| compound | symmetry | functional | remark | photon energy at which the direct absorption coefficient reaches 1 μm⁻¹ [eV] | calculated absorption onset relative to the band gap [eV] | photon energy at which the direct absorption coefficient reaches 10 μm⁻¹ [eV] | 589 nm absorption coefficient due to k-conserving transitions [per μm] | theoretical maximum power conversion efficiency of a 0.5 μm thick solar cell from direct absorption [%] |
|---|---|---|---|---|---|---|---|---|
| triclinic La2(HPO3)3·2H2O | P-1 | r2SCAN shifted to the HSE06 gap | - | 7.50 | 0.05 | 7.79 | 0.00 | 0.0 |
| triclinic C2 Mn1 Na1 O6 | P-1 | r2SCAN+U shifted to the HSE06 gap | - | 3.06 | 0.06 | 3.64 | 0.00 | 2.1 |
| NaBiCl4 | C2/c | r2SCAN+rVV10 shifted to the HSE06 gap | - | 4.83 | 0.01 | 4.90 | 0.00 | 0.0 |
| LiFe(PO4)(OH) | P-1 | r2SCAN+U shifted to the HSE06 gap | - | 4.03 | 0.02 | 4.14 | 0.00 | 0.0 |
| triclinic C8H30N4O24Sc2 | P-1 | r2SCAN+rVV10 shifted to the HSE06 gap | - | 5.68 | 0.45 | 6.61 | 0.00 | 0.0 |
| Na3DyY2S6 | C2/m | r2SCAN shifted to the HSE06 gap | 4f levels left out | 4.07 | 0.83 | 4.12 | 0.00 | 0.0 |
| C24H28B2N4Ni | P-1 | r2SCAN+rVV10 shifted to the HSE06 gap | - | 4.18 | 0.08 | 4.89 | 0.00 | 0.0 |
| rhombohedral Cu1 O3 Ta1 | R-3 | r2SCAN shifted to the HSE06 gap | - | 2.99 | 0.01 | 3.10 | 0.00 | 4.7 |